Simulation summary

[RPBE] ScHf6TaGe16 (space group C2), (130) surface: energy of oxygen adsorption with the revised Perdew–Burke–Ernzerhof (RPBE) functional = -1.33 eV, CO adsorption energy (RPBE) = -1.51 eV, RPBE adsorption energy difference ΔE_O − ΔE_CO = 0.18 eV
[RPBE] half-Heusler MgPdSb: energy of oxygen adsorption with the revised Perdew–Burke–Ernzerhof (RPBE) functional = 0.32 eV, CO adsorption energy (RPBE) = -0.74 eV, RPBE adsorption energy difference ΔE_O − ΔE_CO = 1.058 eV